DFT results

At the r2SCAN+rVV10 level, Y4Mg3Sn (space group R-3m) shows a unit-cell volume (hexagonal axes, 24 atoms) of 639.8 Å³.

According to HSE06, Pb2Ge2PAs3 (space group C2) has a volume of the unit cell of 411.2 Å³ and a number of formula units Z of 2.